Cr₃N₂ [R3̄c] by r2SCAN meta-GGA -> occupation n_3d per Cr atom 4.7, band center ε_3d − EF of occupied Cr states -2.66 eV, occupation n_2p per N atom 4.2, band center ε_2p − EF of occupied N states -6.07 eV
AsNiZr₂ [P2₁/m] by r2SCAN meta-GGA -> occupation n_4d per Zr atom 3.1, band center ε_4d − EF of occupied Zr states -2.12 eV, occupation n_3d per Ni atom 8.8, band center ε_3d − EF of occupied Ni states -2.32 eV, occupation n_4s per As atom 1.5, band center ε_4s − EF of occupied As states -12.07 eV
In₅IrZr [P4/mmm] by r2SCAN meta-GGA -> occupation n_5p per In atom 2.0, band center ε_5p − EF of occupied In states -3.94 eV
HoMn₂Si₂ [I4/mmm] by r2SCAN meta-GGA -> occupation n_5d per Ho atom 2.3, band center ε_5d − EF of occupied Ho states -2.79 eV, occupation n_3d per Mn atom 5.9, band center ε_3d − EF of occupied Mn states -2.16 eV, occupation n_3p per Si atom 3.1, band center ε_3p − EF of occupied Si states -3.36 eV
C₁₄H₁₈Cl₂N₂Pd [P1̄] by r2SCAN+rVV10 -> occupation n_2p per N atom 3.5, occupied N 2p band centre relative to the VBM -5.35 eV, occupation n_1s per H atom 0.7, occupied H 1s band centre relative to the VBM -5.55 eV, occupation n_4d per Pd atom 8.7, occupied Pd 4d band centre relative to the VBM -1.50 eV
AuC₃Hf₄ [P6₃/mmc] by r2SCAN meta-GGA -> occupation n_5d per Hf atom 2.8, occupation n_5d per Au atom 9.5, band center ε_5d − EF of occupied Au states -4.84 eV, occupation n_2p per C atom 3.4, band center ε_2p − EF of occupied C states -3.23 eV
Br₈CaMn₂Rb [P3̄] by r2SCAN+U+rVV10 -> occupation n_4p per Rb atom 6.0, band center ε_4p − EF of occupied Rb states -9.65 eV, occupation n_3d per Mn atom 5.2, band center ε_3d − EF of occupied Mn states -3.09 eV, occupation n_4p per Br atom 5.6, band center ε_4p − EF of occupied Br states -1.62 eV
Al₂Ir₂Mg [P4/mbm] by r2SCAN meta-GGA -> occupation n_5d per Ir atom 8.3, band center ε_5d − EF of occupied Ir states -3.00 eV, occupation n_3p per Al atom 2.3, band center ε_3p − EF of occupied Al states -4.38 eV
LiBa4Pa3S12 [Im-3m] by r2SCAN+rVV10 -> occupation n_5p per Ba atom 6.0, occupied Ba 5p band centre relative to the VBM -13.10 eV, occupation n_6d per Pa atom 3.0, occupation n_5f per Pa atom 1.8, occupied Pa 5f band centre relative to the VBM -1.45 eV, occupation n_3p per S atom 4.7
Ba₆Nb₂O₁₁ [P1] by r2SCAN meta-GGA -> occupation n_5p per Ba atom 5.9, occupied Ba 5p band centre relative to the VBM -10.73 eV, occupation n_4d per Nb atom 2.6, occupied Nb 4d band centre relative to the VBM -3.00 eV, occupation n_2p per O atom 5.2, occupied O 2p band centre relative to the VBM -1.55 eV
Ac₂AuPd₂ [Cmmm] by r2SCAN meta-GGA -> occupation n_5d per Au atom 9.6, band center ε_5d − EF of occupied Au states -4.60 eV
As₅AuCa₈ [I4̄] by r2SCAN+rVV10 -> occupation n_5d per Au atom 9.9, occupied Au 5d band centre relative to the VBM -4.22 eV, occupation n_4s per As atom 1.8, occupied As 4s band centre relative to the VBM -9.40 eV, occupation n_4p per As atom 4.9, occupied As 4p band centre relative to the VBM -1.27 eV
marcasite-type OsP₂ [Pnnm] by r2SCAN meta-GGA -> occupation n_5d per Os atom 7.1, occupied Os 5d band centre relative to the VBM -2.81 eV, occupation n_3p per P atom 3.4, occupied P 3p band centre relative to the VBM -3.97 eV
Co₂Fe [P2/m] by r2SCAN meta-GGA -> occupation n_3d per Fe atom 6.7, band center ε_3d − EF of occupied Fe states -3.04 eV, occupation n_3d per Co atom 7.7, band center ε_3d − EF of occupied Co states -3.19 eV
Ni₉Y₂Zr [R3̄m] by r2SCAN meta-GGA -> occupation n_4d per Y atom 2.4, band center ε_4d − EF of occupied Y states -2.63 eV, occupation n_4d per Zr atom 3.0, band center ε_4d − EF of occupied Zr states -2.62 eV, occupation n_3d per Ni atom 8.8, band center ε_3d − EF of occupied Ni states -2.05 eV
Ge₂Mg₄PtRh [P6̄m2] by r2SCAN meta-GGA -> occupation n_4p per Ge atom 3.6, band center ε_4p − EF of occupied Ge states -3.62 eV
Bi₂HfPd₉ [P4/mmm] by r2SCAN meta-GGA -> occupation n_5d per Hf atom 2.7, band center ε_5d − EF of occupied Hf states -3.53 eV, occupation n_4d per Pd atom 9.3, band center ε_4d − EF of occupied Pd states -3.11 eV, occupation n_6s per Bi atom 1.7, band center ε_6s − EF of occupied Bi states -11.52 eV
C₁₂H₁₂N₂O₄S₂ [C2/c] by r2SCAN+rVV10 -> occupation n_2p per C atom 2.6, occupied C 2p band centre relative to the VBM -5.55 eV, occupation n_1s per H atom 0.6, occupied H 1s band centre relative to the VBM -6.07 eV, occupation n_2p per O atom 4.3, occupied O 2p band centre relative to the VBM -4.37 eV
Ba₂MgS₅Sn [Cmc2₁] by r2SCAN+rVV10 -> occupation n_5p per Ba atom 6.0, occupied Ba 5p band centre relative to the VBM -11.74 eV, occupation n_5s per Sn atom 1.2, occupied Sn 5s band centre relative to the VBM -8.65 eV, occupation n_5p per Sn atom 2.0, occupation n_3p per S atom 5.1
C₃Co₃Cr₄Sc₂ [C2/c] by r2SCAN meta-GGA -> occupation n_3d per Sc atom 1.9, band center ε_3d − EF of occupied Sc states -2.59 eV, occupation n_3d per Cr atom 5.1, band center ε_3d − EF of occupied Cr states -2.48 eV, occupation n_3d per Co atom 7.7, band center ε_3d − EF of occupied Co states -2.57 eV
Rb2InNpCl6 [P21/c] by r2SCAN+U -> occupation n_4p per Rb atom 6.0, occupied Rb 4p band centre relative to the VBM -10.74 eV, occupation n_5s per In atom 1.9, occupied In 5s band centre relative to the VBM -2.72 eV, occupation n_5p per In atom 0.7, occupation n_6d per Np atom 1.7
Ca6Au2N [P21/c] by r2SCAN meta-GGA -> occupation n_5d per Au atom 9.9, band center ε_5d − EF of occupied Au states -4.82 eV, occupation n_2p per N atom 4.9, band center ε_2p − EF of occupied N states -2.67 eV
C₁₈H₁₄I₂N₂O₂ [P1̄] by r2SCAN+rVV10 -> occupation n_2p per N atom 3.6, occupied N 2p band centre relative to the VBM -4.80 eV, occupation n_5p per I atom 4.9, occupied I 5p band centre relative to the VBM -2.09 eV
Al₂CdO₆Si [C2/c] by r2SCAN meta-GGA -> occupation n_4d per Cd atom 9.9, occupied Cd 4d band centre relative to the VBM -6.77 eV, occupation n_3p per Al atom 0.7, occupied Al 3p band centre relative to the VBM -3.77 eV, occupation n_3p per Si atom 0.9, occupied Si 3p band centre relative to the VBM -4.61 eV
Ba₂CoO₆Pd [C2/m] by r2SCAN+U -> occupation n_5p per Ba atom 5.9, band center ε_5p − EF of occupied Ba states -10.81 eV, occupation n_3d per Co atom 6.9, band center ε_3d − EF of occupied Co states -4.30 eV, occupation n_4d per Pd atom 7.8, band center ε_4d − EF of occupied Pd states -4.18 eV
AsTeV [Immm] by r2SCAN meta-GGA -> occupation n_3d per V atom 3.9, band center ε_3d − EF of occupied V states -1.94 eV, occupation n_4s per As atom 1.8, band center ε_4s − EF of occupied As states -10.87 eV, occupation n_4p per As atom 3.5, band center ε_4p − EF of occupied As states -3.65 eV
ClGaO₂Pb [P2₁/m] by r2SCAN+rVV10 -> occupation n_4p per Ga atom 0.8, occupied Ga 4p band centre relative to the VBM -3.47 eV, occupation n_2p per O atom 4.9, occupied O 2p band centre relative to the VBM -2.45 eV, occupation n_3p per Cl atom 5.4, occupied Cl 3p band centre relative to the VBM -2.01 eV
In₃PaSn₂Te₆ [C2/m] by r2SCAN+rVV10 -> occupation n_5s per Sn atom 1.9, occupied Sn 5s band centre relative to the VBM -6.14 eV, occupation n_5p per Sn atom 1.9, occupation n_5s per Te atom 1.7, occupied Te 5s band centre relative to the VBM -11.28 eV, occupation n_5p per Te atom 4.2
AcO₆TaTi [C2] by r2SCAN meta-GGA -> occupation n_5d per Ta atom 2.3, occupied Ta 5d band centre relative to the VBM -3.39 eV, occupation n_2p per O atom 4.9, occupied O 2p band centre relative to the VBM -1.91 eV
F₆MnSn₂ [C2/c] by r2SCAN+U+rVV10 -> occupation n_2p per F atom 5.7, occupied F 2p band centre relative to the VBM -4.41 eV
Ba2InBi2 [Cmc21] by r2SCAN+rVV10 -> occupation n_5p per Ba atom 6.0, band center ε_5p − EF of occupied Ba states -14.49 eV, occupation n_5s per In atom 1.4, band center ε_5s − EF of occupied In states -5.40 eV, occupation n_5p per In atom 2.0, occupation n_6s per Bi atom 1.8
AcMoO₈P₂ [P3̄] by r2SCAN+U -> occupation n_3p per P atom 1.0, occupied P 3p band centre relative to the VBM -6.28 eV, occupation n_2p per O atom 4.9, occupied O 2p band centre relative to the VBM -3.98 eV